Computed values

Compound; Space group; Case; Functional; Remark; Result; experiment
BiLuO₄; P2₁/c, monoclinic; -; DFT (r2SCAN); -; harmonic average of the effective mass of holes over crystal directions 3.157 m₀; -
ClMnO₃Sr₂; P4/nmm, tetragonal; (001)-oriented surface, Cl-terminated, with Sr beneath; DFT (r2SCAN); -; m_loc of the uppermost Mn sites 3.26 μ_B; -
Hf; P6₃/mmc, hexagonal; -; DFT (r2SCAN); -; "free-carrier plasma energy without interband screening 4.44 eV; smallest principal Drude plasma energy ħω_p 3.67 eV; lowest plasmon energy ħω_pl 17.10 eV; localized surface plasmon resonance quality factor −ε1/ε2 at 633 nm 0.35; solar absorptivity of the opaque material 40 %; T_lum (film thickness 10 nm) 32 %"; -
CsF₃Ge; R3c, rhombohedral; -; r²SCAN+SOC; -; atomic volume 21.9 Å^3/atom; -
MnPtSb; F-43m, cubic; -; DFT (r2SCAN); -; bulk elastic modulus 118 GPa; -
PdCuSn4; P4/mmm; -0.75% uniaxial strain along [001]; DFT (LDA); -; near-Fermi-level density of states (DOS, window half-width ≈ 0.2 eV) 0.358 states/eV per atom; -
CaCd₂Sn₂Sr; P3m1, trigonal; at the lattice parameters of SrCaZn₂Sn₂; DFT (r2SCAN); doubtful: it relaxed to a cell whose proportions differ from the given one's by over 8%; lowest zone-center optical phonon frequency (negative if imaginary) 63.50 cm⁻¹; -
Ge₄Se₃Te; R3m, rhombohedral; hole carriers; HSE06 + spin-orbit coupling; -; "thermopower S with 1e+18 carriers/cm³ at 900 K -6 uV/K; thermopower S with 1e+19 carriers/cm³ at 900 K 89 uV/K; thermopower S with 1e+20 carriers/cm³ at 900 K 214 uV/K; thermopower S with 1e+21 carriers/cm³ at 900 K 88 uV/K"; -
MoSb₂Ti₅; P-4m2, tetragonal; -; DFT (LDA); -; near-Fermi-level density of states (DOS, window half-width ≈ 0.2 eV) 1.466 states/eV per atom; -
Al₆AsNP₄; P3m1, trigonal; under 2 GPa; rSCAN; -; atomic volume 18.7 Å^3/atom; -
UN; Fm-3m; -; rVV10; -; formation energy per atom -1.50 eV atom⁻¹; formation enthalpy -294.6 kJ/mol (298 K)
BaBi₂CaHg; Cmc2₁, orthorhombic; -; r²SCAN+rVV10; -; "interband ε2 at 0.5 eV 3.0; interband ε2 at 0.75 eV 3.0; interband ε2 at 1 eV 4.4; interband ε2 at 1.25 eV 5.9; interband ε2 at 1.5 eV 8.2; interband ε2 at 2 eV 22"; -
PdSc; Pnma, orthorhombic; -; DFT (r2SCAN); -; "shear modulus μ 32.7 GPa; Young's modulus E 89.2 GPa; ν 0.36; crystallographic density Dx 6.80 g/cc; bulk modulus B 104 GPa; Ranganathan–Ostoja-Starzewski anisotropy index 0.44"; -
Ru5IrGa6; Immm; -; DFT (r2SCAN); -; atomic volume 13.5 Å^3/atom; -
AsSb₂Se₂; C2/m, monoclinic; hole carriers; HSE06 + spin-orbit coupling; -; "thermopower S with 1e+18 carriers/cm³ at 300 K 362 uV/K; thermopower S with 1e+19 carriers/cm³ at 300 K 175 uV/K; thermopower S with 1e+20 carriers/cm³ at 300 K 58 uV/K; thermopower S with 1e+21 carriers/cm³ at 300 K 22 uV/K"; -
Ba₃In₅Pd₆; Immm, orthorhombic; -; DFT (r2SCAN); -; "Bader volume averaged over Ba sites 26.3 Å^3; Bader volume averaged over Pd sites 22.2 Å^3; Bader volume averaged over In sites 24.7 Å^3"; -